First-principles data

Q: What does r²SCAN+rVV10 give for Ba2SrGaO [P4/mmm]?
A: The resistivity times mean free path along worst axis is 56.3 ×10⁻¹⁶ Ω m².

Q: What does DFT-r2SCAN give for Y₂AuSi [P2₁/m]?
A: The states at the Fermi level is 0.75 per eV per atom.

Q: What does DFT-r2SCAN give for Cs5Cd2Tl11 [Amm2]?
A: The states at Fermi level with spin-orbit coupling is 0.21 per eV per atom.

Task: estimate the r²SCAN+rVV10 result for hexagonal BN(0001) deposited on RuAl(111) (remark: this method missed its lab check).
Answer: electronic permittivity of the film along the normal 2.72

Task: estimate the r²SCAN+rVV10 result for C₁₇H₃₈N₄O₃ [P1].
Answer: shear modulus 4.1 GPa, Young's modulus 10.6 GPa, Poisson ratio 0.30, density 1.19 g/cm³, hydrostatic bulk modulus 7.3 GPa and universal anisotropy index 2.7

Task: estimate the DD-r²SCANH with spin-orbit coupling result for α-GaPO₄ [P3₁21].
Answer: excess of the least direct gap over the band gap by DD-r2SCANH 0.12 eV

Task: estimate the r²SCAN with HSE06 band edges result for a Eu-for-Sn substitution in Be₂SnSiAs₄ [I4̄].
Answer: transition level above valence band (+1/0) 0.11 eV, transition level below conduction band (+1/0) 1.21 eV, transition level above valence band (0/-1) 0.43 eV, transition level below conduction band (0/-1) 0.89 eV, transition level above valence band (-1/-2) 1.04 eV and transition level below conduction band (-1/-2) 0.28 eV

Task: estimate the r²SCAN + SOC result for CH7F5N4Zr [Pnma].
Answer: valence spin splitting 0.00 meV, valence spin splitting coefficient α 0.00 eV Å, conduction spin splitting 0.00 meV and conduction spin splitting coefficient α 0.00 eV Å

Q: What does r²SCAN+rVV10 give for Na₂H₂P₂O₆·6H₂O [C2/c]?
A: The mean Bader basin volume (Na) is 8.1 Å³, the mean Bader basin volume (H) is 1.7 Å³, the mean Bader basin volume (P) is 5.7 Å³ and the mean Bader basin volume (O) is 17.9 Å³.

Task: estimate the DFT-r2SCAN result for SrIn₂ [P6₃/mmc].
Answer: states at the Fermi level 0.11 per eV per atom

Task: estimate the DFT-PBEsol result for Mn₄FePtCo₄ [P4mm].
Answer: formation energy 0.04 eV/atom

Task: estimate the r²SCAN+U result for K₂MnCl₂F₄ [I4/mmm].
Answer: electron mass (in the ab plane) 8.8 m_e and electron mass (along c) 0.77 m_e

Task: estimate the DFT-HSE06 result for a SrCaNF(112̄0) slab [R3m] (5.4 Å thick film).
Answer: calculated smallest direct gap 1.094 eV

Task: estimate the DFT-HSE06 result for Cd2HgZnSeS3 [Pmm2].
Answer: mean distance from S to its 4 nearest neighbours 2.522 Å

Task: estimate the DFT-r2SCAN result for Li5GaS4 [P21/m].
Answer: strongest infrared line 396 cm-1, strongest infrared line's intensity 398 km/mol, total infrared intensity 4266 km/mol and highest polar longitudinal frequency 474 cm-1

Task: estimate the DFT-PBEsol result for Ga₂AlAsSb₂ [I4̄m2] (-3% uniaxial deformation along [110]).
Answer: volume 21.0 Å³/atom

Task: estimate the DFT-PBEsol result for V₂MoRh [Fm3̄m].
Answer: lowest optical phonon at the zone centre (negative if imaginary) 169.0 cm⁻¹, electron-phonon coupling constant λ 1.172 and electrons' mean free path at 300 K 1.791 nm

Q: What does r²SCAN+rVV10 shifted to the HSE06 gap give for Na4ZnP2 [R-3m]?
A: The refractive index at 589 nm (across c) is 2.42 and the refractive index at 589 nm (along c) is 3.20.

Task: estimate the DFT-r2SCAN result for Cr₂N [P3̄1m].
Answer: formation energy -0.44 eV/atom
Measurements on it find a formation enthalpy of -30.5 kcal/mol (298 K).

Q: What does PET-OMAD-S (machine-learned potential) give for CaMg₂PAs [P3m1]?
A: The volume is 22.0 Å³/atom.

Task: estimate the r²SCAN+rVV10 result for NaAmSe₂ [R3̄m].
Answer: site moments (Am) 6.00 μB and site moments (Se) -0.14 μB

Task: estimate the DFT-r2SCAN result for Ti2Ru3Sb2 [R3m].
Answer: highest phonon frequency 311 cm-1, highest longitudinal phonon frequency at gamma 308 cm-1, mean phonon frequency 192 cm-1, Debye temperature of the mean phonon frequency 369 K, widest phonon gap 0 cm-1 and zero point energy 35.8 meV/atom

Task: estimate the r²SCAN+rVV10 result for Gd2CI2 [P-3m1].
Answer: volume 27.7 Å³/atom

Task: estimate the DFT-r2SCAN result for MgCu2SnTe4 [P-42m].
Answer: lattice constant a 6.218 Å, lattice constant c 6.198 Å, density 5.408 g/cm³, mean distance to the nearest neighbour 2.641 Å and mean distance from Cu to its 4 nearest neighbours 2.587 Å